Simulation summary

Formula & Symmetry & Method & Remark & Result \\
\hline
AlCInO & P3m1 & MACE-MPA-0 (machine-learned potential) & - & cell volume V (4 atoms) 56.71 Å³ \\
AgS & Fm-3m & r²SCAN & - & cell volume V 144.8 Å³; number of formula units Z 4 \\
Ga2S3 & I41md & PBEsol & - & cell volume V 486.3 Å³; number of formula units Z 4 \\
GeNi5Ti & Immm & r²SCAN & - & cell volume V (Z = 8) 637.3 Å³ \\
BiF5Sn & C2/c & SevenNet-0 (machine-learned potential) & - & cell volume V 600.4 Å³; number of atoms in the cell 28 \\
HfMoN3Nb & P312 & optB86b-vdW & - & cell volume V (Z = 2) 130.8 Å³ \\
MgSr2Al7 & P-4m2 & PET-OMat-S (machine-learned potential) & - & cell volume V (10 atoms) 230.1 Å³ \\
Gd2O7Si2 & Fd-3m & r²SCAN & - & cell volume V 915.2 Å³; number of formula units Z 8; volume per atom 10.40 Å³ \\
Cl2OSe & P-1 & r²SCAN+D4 & - & cell volume V 202.9 Å³; number of formula units Z 2 \\
B8BaCaNb2 & Immm & HSEsol & - & cell volume V 263.5 Å³; number of formula units Z 2 \\
B4Mg & Pnma & HSE06 & - & cell volume V (Z = 4) 176.6 Å³ \\
Mn2OSe & Fdd2 & PBEsol & doubtful: it relaxed to a cell whose proportions differ from the given one's by over 8% & cell volume V 508.5 Å³; number of formula units Z 8 \\
FeIrSe6Sr & P312 & r²SCAN & doubtful & cell volume V (Z = 1) 214.7 Å³ \\
C11b HfPd2 & - & PET-OMat-S (machine-learned potential) & - & cell volume V 102.9 Å³; number of atoms in the cell 6 \\
Ti3ZnAl2 & P4/mmm & PBEsol & - & cell volume V (Z = 1) 92.62 Å³ \\
Sr3VO4 & Pm-3m & r²SCAN & - & cell volume V 123.8 Å³; number of atoms in the cell 8 \\
MgHfZrAg & P4mm & r²SCAN & - & cell volume V 83.92 Å³; number of atoms in the cell 4 \\
GePbPd5 & P4/mmm & LDA & - & cell volume V (7 atoms) 110.6 Å³; volume per atom 15.80 Å³ \\
HfNb2TaC4 & P2/m & TM & - & cell volume V (Z = 1) 90.75 Å³ \\
Ca3Pt & P6322 & r²SCAN & - & cell volume V 277.2 Å³; number of atoms in the cell 8 \\
CrI6Na2Sn & R3 & LDA & - & cell volume V (hexagonal axes) 1012 Å³; number of formula units Z 3 \\
BaCeO3 & Imma & r²SCAN & - & cell volume V (20 atoms) 343.2 Å³ \\
F3LiNi & R-3 & PBE+U & - & cell volume V (hexagonal axes) 319.8 Å³; number of formula units Z 6 \\
GeS3Zn & R3m & rev-vdW-DF2 & - & cell volume V (hexagonal axes, 15 atoms) 293.5 Å³ \\